Crystal  Space group  System  Theory  Result
rhombohedral MgZnTeSe  R3m  H at an interstitial site  the study of a defect (r2SCAN, against HSE06's band edges)  energy of formation of the defect with the Fermi energy at the gap centre, in the growth limit that favours it 1.74 eV
tetragonal In2SnS  I-42d  Si at an interstitial site  the study of a defect (r2SCAN+rVV10, against HSE06's band edges)  energy of formation of the defect with the Fermi energy at the gap centre, in the growth limit that favours it 1.66 eV; midgap interstitial formation energy E_form relative to the elemental phase 1.66 eV
SrCa2SnTe4  Fmm2  interstitial H  the study of a defect (r2SCAN, against HSE06's band edges)  energy of formation of the defect with the Fermi energy at the gap centre, in the growth limit that favours it 1.82 eV
monoclinic aluminum arsenate  P2/c  F at an interstitial site  the study of a defect (r2SCAN, against HSE06's band edges)  energy of formation of the defect with the Fermi energy at the gap centre, in the growth limit that favours it 5.69 eV; mid-gap formation enthalpy ΔHf of the F interstitial (Δμ_F = 0 relative to the element) 2.84 eV